ordered ZnSe<sub>0.5</sub>Te<sub>0.5</sub> (P3m1) by PET-MAD-S 1.6 (machine-learned potential) → lowest q = 0 optical phonon frequency ν<sub>opt</sub> (minus sign if imaginary) 29.88 cm⁻¹
SrYBi2 (R-3m) by r2SCAN+rVV10 → imaginary part of the interband dielectric function at 0.5 eV 8.6, imaginary part of the interband dielectric function at 0.75 eV 23, imaginary part of the interband dielectric function at 1 eV 16, imaginary part of the interband dielectric function at 1.25 eV 7.9, imaginary part of the interband dielectric function at 1.5 eV 9.8, imaginary part of the interband dielectric function at 2 eV 7.8
Li<sub>2</sub>Mn(CO<sub>3</sub>)(SO<sub>4</sub>) (P2<sub>1</sub>/m) by hybrid DFT (HSE06) → calculated lowest direct bandgap 5.84 eV
Mn<sub>2</sub>Ni<sub>4</sub>Zn<sub>2</sub>C (I4/mmm) by r2SCAN + SOC → nickel orbital moment m<sub>orb</sub> for S ∥ a 0.023 μB, carbon orbital moment m<sub>orb</sub> for S ∥ a 0.001 μB
MnFe2Ir (P4/mmm) by DFT (r2SCAN) → mean imaginary part of the interband dielectric function from 800 to 2500 nm 34
P63/mmc BN(0001) on P-3m1 SnSe2(0001) by r2SCAN+rVV10 with HSE06 band edges → band offset VBM(BN) − VBM(SnSe<sub>2</sub>) -0.450 eV, band offset CBM(BN) − CBM(SnSe<sub>2</sub>) 3.80 eV
ScCl<sub>3</sub>·6H<sub>2</sub>O (P2<sub>1</sub>/c) by r2SCAN+rVV10 shifted to the HSE06 gap → long-wavelength refractive index 1.58, electronic dielectric constant 2.51, refractive index at 589 nm 1.60, birefringence in the long-wavelength limit 0.095, birefringence (λ = 589 nm) 0.105, Abbe value 49
CaSn<sub>x</sub>Rh<sub>1−x</sub>O<sub>3</sub> (x = 0.75) (Pnma), random solid solution by DFT (r2SCAN) → ⟨d<sub>NN</sub>(Sn–O)⟩ 2.06 Å, ⟨d<sub>NN</sub>(Rh–O)⟩ 2.02 Å